DFT results

Compound, Symmetry, Theory, Result
monoclinic F₁₂IrSbXe, Cc, r2SCAN+rVV10, maximum local spin magnetic moment μ_spin within a sphere 0.85 μ_B; avg. spin splitting (VBM − 1 eV to VBM) 0.001 eV; average spin splitting in the lowest 1 eV of unoccupied states 0.00 eV
monoclinic Li₃NpPb₂Se₆, C2/m, r2SCAN+rVV10, maximum local spin magnetic moment μ_spin within a sphere 3.01 μ_B